Computed values

monoclinic In₂Ca₃Ge₄ [C2/m, monoclinic] | r²SCAN | cell volume V: 438.5 Å³ | number of formula units Z: 2
orthorhombic Al₆Zn₆Y₂Gd [Fmmm, orthorhombic] | PET-OMat-S (machine-learned potential) | cell volume V: 1118 Å³ | number of formula units Z: 4 | volume per atom: 18.64 Å³
monoclinic ordered In₀.₅Ga₀.₅As [Cm, monoclinic] | MACE-MPA-0 (machine-learned potential) | cell volume V: 640.7 Å³ | number of atoms in the cell: 24
spinel Sn3N4 [Fd-3m] | PBE | cell volume V: 763.3 Å³ | number of formula units Z: 8
monoclinic Cu₇TlO₄ [C2/m, monoclinic] | SevenNet-l3i5 (machine-learned potential) (remark: doubtful: it relaxed to a cell whose proportions differ from the given one's by over 8%) | cell volume V (24 atoms): 341.7 Å³ | volume per atom: 14.24 Å³
orthorhombic Rh₂Ba₂Si₅Ge [Amm2, orthorhombic] | BEEF-vdW | cell volume V: 400.3 Å³ | number of formula units Z: 2
orthorhombic SnAl₂O₅ [Pnnm, orthorhombic] | PBEsol | cell volume V: 402.3 Å³ | number of formula units Z: 4
tetragonal SnPdBaGe₂ [I4mm, tetragonal] | r²SCAN | cell volume V: 236.9 Å³ | number of atoms in the cell: 10
rhombohedral Al₃WHf₂ [R-3m, rhombohedral] | AM05 | cell volume V (hexagonal axes): 308.5 Å³ | number of formula units Z: 3
orthorhombic AuTa [Cmmm, orthorhombic] | HSEsol | cell volume V (Z = 2): 67.66 Å³
monoclinic ZrHfO [P2₁/c, monoclinic] | r²SCAN | cell volume V (Z = 4): 186.8 Å³
L12 NbRu3 [Pm-3m] | PBEsol | cell volume V: 57.12 Å³ | number of formula units Z: 1
Pb2Fe3O6Cl [P-1] | r²SCAN+U | cell volume V: 200.0 Å³ | number of formula units Z: 1
orthorhombic PtCoMnV [Pmmm, orthorhombic] | r²SCAN (remark: doubtful) | cell volume V: 53.43 Å³ | number of formula units Z: 1
monoclinic Pb₈Se₃S₃ [C2/m, monoclinic] | SevenNet-l3i5 (machine-learned potential) | cell volume V: 845.5 Å³ | number of formula units Z: 2 | volume per atom: 30.20 Å³
monoclinic ZnHgSeTe [Cc, monoclinic] | Stillinger-Weber (force field) | cell volume V: 448.6 Å³ | number of formula units Z: 4